Within r2SCAN+rVV10, MgZr2N [P63/mmc] is found to have a cell volume of 144.1 Å³ and a number of formula units Z of 2.

tetragonal PbGeSe$_{2}$ [P4/nmm, No. 129] was studied in GAM, where its cell volume equals 250.7 Å³, its number of atoms in the cell equals 8 and its volume per atom equals 31.34 Å³.

Within HSE06, A15 Mo$_{3}$Sn [Pm-3n, No. 223] is found to have a cell volume (Z = 2) of 130.0 Å³.

monoclinic KPb$_{4}$S$_{5}$ [C2/m, No. 12] was studied in r2SCAN+rVV10, where its cell volume equals 522.4 Å³ and its number of formula units Z equals 2.

Within MACE-MPA-0 (machine-learned potential), Sc3Sb2Te [C2/c] is found to have a cell volume of 616.0 Å³ and a number of formula units Z of 4.

Within r2SCAN+rVV10, Ni2Al5Te2 [P-3m1] is found to have a cell volume of 177.5 Å³ and a number of formula units Z of 1.

Within r2SCAN+rVV10, rhombohedral Y$_{8}$GaSb$_{3}$Te$_{4}$ [R-3m, No. 166] is found to have a cell volume (hexagonal axes, Z = 3) of 1393 Å³.

Within r²SCAN, orthorhombic HfVCr [Imma, No. 74] is found to have a cell volume (12 atoms) of 191.8 Å³.